Calculated properties

According to AFQMC, rock-salt strontium sulfide (Fm-3m) (on the r2SCAN+rVV10 structure) has a cohesion energy of 4.83 eV/atom. When it is measured, the cohesive energy is 226 kcal/mol (298 K). According to r2SCAN+rVV10, pyrite-type MnSe2 (Pa-3) has a cohesion energy of 3.59 eV/atom. At the r2SCAN+rVV10 level, C15 ZrCo2 (Fd-3m) shows a cohesion energy of 5.54 eV/atom.